Compound	Symmetry	System	Theory	Remark	Result
Li<sub>2</sub>BaMg<sub>2</sub>Si<sub>2</sub>	R-3m, No. 166	electrons in the conduction band	HSE06 with spin–orbit coupling	-	thermopower S with 1e+18 carriers/cm³ at 900 K -37 μV K⁻¹; thermopower S with 1e+19 carriers/cm³ at 900 K -45 μV K⁻¹; thermopower S with 1e+20 carriers/cm³ at 900 K -103 μV K⁻¹; thermopower S with 1e+21 carriers/cm³ at 900 K -82 μV K⁻¹
alpha-ZnSO<sub>4</sub>	-	electrons in the conduction band	r²SCAN with spin–orbit coupling	-	thermopower S with 1e+18 carriers/cm³ at 900 K -540 μV K⁻¹; thermopower S with 1e+19 carriers/cm³ at 900 K -343 μV K⁻¹; thermopower S with 1e+20 carriers/cm³ at 900 K -160 μV K⁻¹
CaZnGe	P-6m2, No. 187	electrons in the conduction band	HSE06 with spin–orbit coupling	-	thermopower S with 1e+19 carriers/cm³ at 900 K -1 μV K⁻¹
MoZn7	Fm-3m	holes	HSE06 with spin–orbit coupling	-	thermopower S with 1e+18 carriers/cm³ at 900 K 4 μV K⁻¹; thermopower S with 1e+19 carriers/cm³ at 900 K 4 μV K⁻¹; thermopower S with 1e+20 carriers/cm³ at 900 K 4 μV K⁻¹; thermopower S with 1e+21 carriers/cm³ at 900 K 4 μV K⁻¹
α-Na2PtO3	C2/c	holes	HSE06 with spin–orbit coupling	-	thermopower S with 1e+18 carriers/cm³ at 900 K 826 μV K⁻¹; thermopower S with 1e+19 carriers/cm³ at 900 K 627 μV K⁻¹; thermopower S with 1e+20 carriers/cm³ at 900 K 429 μV K⁻¹; thermopower S with 1e+21 carriers/cm³ at 900 K 229 μV K⁻¹
LiTaO3	P213	electrons	HSE06 with spin–orbit coupling	-	thermopower S with 1e+18 carriers/cm³ at 900 K -827 μV K⁻¹; thermopower S with 1e+19 carriers/cm³ at 900 K -628 μV K⁻¹; thermopower S with 1e+20 carriers/cm³ at 900 K -430 μV K⁻¹; thermopower S with 1e+21 carriers/cm³ at 900 K -235 μV K⁻¹
ordered Sr<sub>0.25</sub>Ca<sub>0.75</sub>SnO<sub>3</sub>	Pm, No. 6	electrons in the conduction band	r²SCAN with spin–orbit coupling	-	thermopower S with 1e+18 carriers/cm³ at 900 K -522 μV K⁻¹; thermopower S with 1e+19 carriers/cm³ at 900 K -326 μV K⁻¹; thermopower S with 1e+20 carriers/cm³ at 900 K -146 μV K⁻¹
SiP	R-3m	holes	HSE06 with spin–orbit coupling	-	thermopower S with 1e+18 carriers/cm³ at 900 K 544 μV K⁻¹; thermopower S with 1e+19 carriers/cm³ at 900 K 376 μV K⁻¹; thermopower S with 1e+20 carriers/cm³ at 900 K 186 μV K⁻¹
CaGaAlSe4	P4/nbm	electrons	r²SCAN with spin–orbit coupling	-	thermopower S with 1e+18 carriers/cm³ at 900 K -643 μV K⁻¹; thermopower S with 1e+19 carriers/cm³ at 900 K -447 μV K⁻¹; thermopower S with 1e+20 carriers/cm³ at 900 K -265 μV K⁻¹; thermopower S with 1e+21 carriers/cm³ at 900 K -114 μV K⁻¹
ThSiSe	I4/mmm, No. 139	p-type conduction	r²SCAN with spin–orbit coupling	The undoped crystal's own electrons and holes change the coefficient by 10 μV/K or more up to 10²⁰ per cm³ at 300 K, up to 10²¹ at 600 K and up to 10²¹ at 900 K, and the second set's often at heavier doping and lower temperature too. Those values hang on the overlap, and on giving electrons and holes the same relaxation time. r2SCAN can close a real gap. HSE06 gives these bands no gap	thermopower S with 1e+18 carriers/cm³ at 900 K 24 μV K⁻¹; thermopower S with 1e+19 carriers/cm³ at 900 K 24 μV K⁻¹; thermopower S with 1e+21 carriers/cm³ at 900 K 46 μV K⁻¹
CaIn2O4	Cmcm	holes	r²SCAN with spin–orbit coupling	-	thermopower S with 1e+18 carriers/cm³ at 900 K 853 μV K⁻¹; thermopower S with 1e+19 carriers/cm³ at 900 K 655 μV K⁻¹; thermopower S with 1e+20 carriers/cm³ at 900 K 456 μV K⁻¹; thermopower S with 1e+21 carriers/cm³ at 900 K 259 μV K⁻¹
trigonal Te	P3<sub>1</sub>21, No. 152	p-type conduction	r²SCAN with spin–orbit coupling	The undoped crystal's own electrons and holes change the coefficient by 10 μV/K or more up to 10¹⁸ per cm³ at 300 K, up to 10¹⁹ at 600 K and up to 10²⁰ at 900 K, and the second set's often at heavier doping and lower temperature too. Those values hang on the gap, and on giving electrons and holes the same relaxation time. r2SCAN usually makes a gap too narrow. HSE06 gives these bands a gap of 0.37 eV	thermopower S with 1e+18 carriers/cm³ at 900 K 73 μV K⁻¹; thermopower S with 1e+19 carriers/cm³ at 900 K 168 μV K⁻¹; thermopower S with 1e+20 carriers/cm³ at 900 K 256 μV K⁻¹; thermopower S with 1e+21 carriers/cm³ at 900 K 113 μV K⁻¹
Sr<sub>3</sub>InRhO<sub>6</sub>	R-3c, No. 167	p-type conduction	HSE06 with spin–orbit coupling	-	thermopower S with 1e+18 carriers/cm³ at 900 K 811 μV K⁻¹; thermopower S with 1e+19 carriers/cm³ at 900 K 613 μV K⁻¹; thermopower S with 1e+20 carriers/cm³ at 900 K 414 μV K⁻¹; thermopower S with 1e+21 carriers/cm³ at 900 K 215 μV K⁻¹
LaCuZnP<sub>2</sub>	P3m1, No. 156	p-type conduction	r²SCAN with spin–orbit coupling	The undoped crystal's own electrons and holes change the coefficient by 10 μV/K or more up to 10¹⁸ per cm³ at 300 K, up to 10¹⁹ at 600 K and up to 10²⁰ at 900 K, and the second set's often at heavier doping and lower temperature too. Those values, of which some even have their sign reversed, hang on the gap, and on giving electrons and holes the same relaxation time. r2SCAN usually makes a gap too narrow. HSE06 gives these bands a gap of 0.48 eV	thermopower S with 1e+18 carriers/cm³ at 900 K -28 μV K⁻¹; thermopower S with 1e+19 carriers/cm³ at 900 K 21 μV K⁻¹; thermopower S with 1e+20 carriers/cm³ at 900 K 203 μV K⁻¹; thermopower S with 1e+21 carriers/cm³ at 900 K 114 μV K⁻¹
half-Heusler ScPtSb	F-43m	electrons	HSE06 with spin–orbit coupling	-	thermopower S with 1e+18 carriers/cm³ at 900 K -43 μV K⁻¹; thermopower S with 1e+19 carriers/cm³ at 900 K -519 μV K⁻¹; thermopower S with 1e+20 carriers/cm³ at 900 K -362 μV K⁻¹; thermopower S with 1e+21 carriers/cm³ at 900 K -173 μV K⁻¹
Ta2NbO7F	Cmmm	electrons	HSE06 with spin–orbit coupling	-	thermopower S with 1e+18 carriers/cm³ at 900 K -648 μV K⁻¹; thermopower S with 1e+19 carriers/cm³ at 900 K -450 μV K⁻¹; thermopower S with 1e+20 carriers/cm³ at 900 K -259 μV K⁻¹; thermopower S with 1e+21 carriers/cm³ at 900 K -88 μV K⁻¹
LaNb<sub>3</sub>O<sub>9</sub>	P2<sub>1</sub>/m, No. 11	p-type conduction	r²SCAN with spin–orbit coupling	The holes are so heavy that they may hop rather than move in bands, which the calculation assumes	thermopower S with 1e+18 carriers/cm³ at 900 K 884 μV K⁻¹; thermopower S with 1e+19 carriers/cm³ at 900 K 686 μV K⁻¹; thermopower S with 1e+20 carriers/cm³ at 900 K 487 μV K⁻¹; thermopower S with 1e+21 carriers/cm³ at 900 K 291 μV K⁻¹
HfPdSi	Pnma, No. 62	electrons in the conduction band	r²SCAN with spin–orbit coupling	The undoped crystal's own electrons and holes change the coefficient by 10 μV/K or more up to 10²⁰ per cm³ at 300 K, up to 10²⁰ at 600 K and up to 10²¹ at 900 K, and the second set's often at heavier doping and lower temperature too. Those values hang on the overlap, and on giving electrons and holes the same relaxation time. HSE06 gives these bands no gap	thermopower S with 1e+18 carriers/cm³ at 900 K -13 μV K⁻¹; thermopower S with 1e+19 carriers/cm³ at 900 K -15 μV K⁻¹; thermopower S with 1e+20 carriers/cm³ at 900 K -26 μV K⁻¹; thermopower S with 1e+21 carriers/cm³ at 900 K -82 μV K⁻¹
ordered CuIn<sub>0.5</sub>Ga<sub>0.5</sub>TeSe	C2, No. 5	p-type conduction	r²SCAN with spin–orbit coupling	The undoped crystal's own electrons and holes change the coefficient by 10 μV/K or more up to 10¹⁹ per cm³ at 600 K and up to 10¹⁹ at 900 K, and the second set's often at heavier doping and lower temperature too. Those values, of which some even have their sign reversed, hang on the gap, and on giving electrons and holes the same relaxation time. r2SCAN usually makes a gap too narrow. HSE06 gives these bands a gap of 0.84 eV	thermopower S with 1e+18 carriers/cm³ at 900 K -108 μV K⁻¹; thermopower S with 1e+19 carriers/cm³ at 900 K 169 μV K⁻¹; thermopower S with 1e+20 carriers/cm³ at 900 K 270 μV K⁻¹; thermopower S with 1e+21 carriers/cm³ at 900 K 130 μV K⁻¹
AgMgGaSe<sub>3</sub>	Cm, No. 8	p-type conduction	r²SCAN with spin–orbit coupling	The undoped crystal's own electrons and holes change the coefficient by 10 μV/K or more up to 10¹⁹ per cm³ at 900 K, and the second set's often at heavier doping and lower temperature too. Those values hang on the gap, and on giving electrons and holes the same relaxation time. r2SCAN usually makes a gap too narrow. HSE06 gives these bands a gap of 1.30 eV	thermopower S with 1e+18 carriers/cm³ at 900 K 202 μV K⁻¹; thermopower S with 1e+19 carriers/cm³ at 900 K 483 μV K⁻¹; thermopower S with 1e+20 carriers/cm³ at 900 K 295 μV K⁻¹; thermopower S with 1e+21 carriers/cm³ at 900 K 104 μV K⁻¹
Li<sub>3</sub>AuO<sub>3</sub>	P4<sub>2</sub>/mnm, No. 136	p-type conduction	r²SCAN with spin–orbit coupling	-	thermopower S with 1e+18 carriers/cm³ at 900 K 812 μV K⁻¹; thermopower S with 1e+19 carriers/cm³ at 900 K 613 μV K⁻¹; thermopower S with 1e+20 carriers/cm³ at 900 K 415 μV K⁻¹; thermopower S with 1e+21 carriers/cm³ at 900 K 220 μV K⁻¹
Pb(SeO3)2	P21/c	electrons	r²SCAN with spin–orbit coupling	-	thermopower S with 1e+18 carriers/cm³ at 900 K -674 μV K⁻¹; thermopower S with 1e+19 carriers/cm³ at 900 K -476 μV K⁻¹; thermopower S with 1e+20 carriers/cm³ at 900 K -281 μV K⁻¹; thermopower S with 1e+21 carriers/cm³ at 900 K -106 μV K⁻¹
SrIn<sub>2</sub>P<sub>2</sub>	R-3m, No. 166	p-type conduction	HSE06 with spin–orbit coupling	-	thermopower S with 1e+18 carriers/cm³ at 900 K 482 μV K⁻¹; thermopower S with 1e+19 carriers/cm³ at 900 K 290 μV K⁻¹; thermopower S with 1e+20 carriers/cm³ at 900 K 124 μV K⁻¹
HgGeS	Pmmn, No. 59	electrons in the conduction band	HSE06 with spin–orbit coupling	-	thermopower S with 1e+18 carriers/cm³ at 900 K -10 μV K⁻¹; thermopower S with 1e+19 carriers/cm³ at 900 K -12 μV K⁻¹; thermopower S with 1e+20 carriers/cm³ at 900 K -27 μV K⁻¹; thermopower S with 1e+21 carriers/cm³ at 900 K -77 μV K⁻¹
MgZr(SO<sub>4</sub>)<sub>3</sub>	R3c, No. 161	p-type conduction	HSE06 with spin–orbit coupling	The holes are so heavy that they may hop rather than move in bands, which the calculation assumes	thermopower S with 1e+18 carriers/cm³ at 900 K 832 μV K⁻¹; thermopower S with 1e+19 carriers/cm³ at 900 K 634 μV K⁻¹; thermopower S with 1e+20 carriers/cm³ at 900 K 436 μV K⁻¹; thermopower S with 1e+21 carriers/cm³ at 900 K 240 μV K⁻¹
beta-NaFeO2-type MgSiN<sub>2</sub>	-	electrons in the conduction band	HSE06 with spin–orbit coupling	-	thermopower S with 1e+18 carriers/cm³ at 900 K -508 μV K⁻¹; thermopower S with 1e+19 carriers/cm³ at 900 K -312 μV K⁻¹; thermopower S with 1e+20 carriers/cm³ at 900 K -135 μV K⁻¹
Sr<sub>2</sub>Ca<sub>2</sub>As<sub>2</sub>O	I4/mmm, No. 139	electrons in the conduction band	r²SCAN with spin–orbit coupling	-	thermopower S with 1e+18 carriers/cm³ at 900 K -504 μV K⁻¹; thermopower S with 1e+19 carriers/cm³ at 900 K -308 μV K⁻¹; thermopower S with 1e+20 carriers/cm³ at 900 K -136 μV K⁻¹
Sb2Se3	P21/m	electrons	r²SCAN with spin–orbit coupling	The undoped crystal's own electrons and holes change the coefficient by 10 μV/K or more up to 10¹⁹ per cm³ at 600 K and up to 10¹⁹ at 900 K, and the second set's often at heavier doping and lower temperature too. Those values, of which some even have their sign reversed, hang on the gap, and on giving electrons and holes the same relaxation time. r2SCAN usually makes a gap too narrow. HSE06 gives these bands a gap of 0.42 eV	thermopower S with 1e+19 carriers/cm³ at 900 K -152 μV K⁻¹; thermopower S with 1e+20 carriers/cm³ at 900 K -204 μV K⁻¹; thermopower S with 1e+21 carriers/cm³ at 900 K -100 μV K⁻¹
Lu<sub>3</sub>TaO<sub>7</sub>	C222<sub>1</sub>, No. 20	electrons in the conduction band	r²SCAN with spin–orbit coupling	-	thermopower S with 1e+18 carriers/cm³ at 900 K -774 μV K⁻¹; thermopower S with 1e+19 carriers/cm³ at 900 K -576 μV K⁻¹; thermopower S with 1e+20 carriers/cm³ at 900 K -378 μV K⁻¹; thermopower S with 1e+21 carriers/cm³ at 900 K -186 μV K⁻¹
LaPdScTe<sub>3</sub>	P2<sub>1</sub>/m, No. 11	p-type conduction	HSE06 with spin–orbit coupling	-	thermopower S with 1e+18 carriers/cm³ at 900 K -17 μV K⁻¹; thermopower S with 1e+19 carriers/cm³ at 900 K -10 μV K⁻¹; thermopower S with 1e+20 carriers/cm³ at 900 K 50 μV K⁻¹; thermopower S with 1e+21 carriers/cm³ at 900 K 31 μV K⁻¹
K4I2O9	P63/mmc	holes	r²SCAN with spin–orbit coupling	The holes are so heavy that they may hop rather than move in bands, which the calculation assumes	thermopower S with 1e+18 carriers/cm³ at 900 K 762 μV K⁻¹; thermopower S with 1e+19 carriers/cm³ at 900 K 563 μV K⁻¹; thermopower S with 1e+20 carriers/cm³ at 900 K 365 μV K⁻¹; thermopower S with 1e+21 carriers/cm³ at 900 K 163 μV K⁻¹
HgInPSe	R3m, No. 160	p-type conduction	r²SCAN with spin–orbit coupling	The undoped crystal's own electrons and holes change the coefficient by 10 μV/K or more up to 10¹⁸ per cm³ at 300 K, up to 10¹⁹ at 600 K and up to 10¹⁹ at 900 K, and the second set's often at heavier doping and lower temperature too. Those values, of which some even have their sign reversed, hang on the gap, and on giving electrons and holes the same relaxation time. r2SCAN usually makes a gap too narrow. HSE06 gives these bands a gap of 0.55 eV	thermopower S with 1e+18 carriers/cm³ at 900 K -88 μV K⁻¹; thermopower S with 1e+19 carriers/cm³ at 900 K 133 μV K⁻¹; thermopower S with 1e+20 carriers/cm³ at 900 K 260 μV K⁻¹; thermopower S with 1e+21 carriers/cm³ at 900 K 117 μV K⁻¹